PtRu2O6 (platinum ruthenium oxide) (P-3m1, trigonal) by HSE06 -> calculated minimum vertical gap between the valence and conduction bands 1.41 eV
TlInPo2 (I4/mcm) by HSE06 -> calculated minimum vertical gap between the valence and conduction bands 0.61 eV, calculated SOC-corrected band gap 0.25 eV, calculated minimum direct band gap with spin-orbit coupling 0.31 eV